BaMg5As4 in P-3m1, temperature: 300 by HSE06 => BTE-predicted c-direction phonon thermal conductivity κph at room temperature in HSE06 1.42 W/(m·K)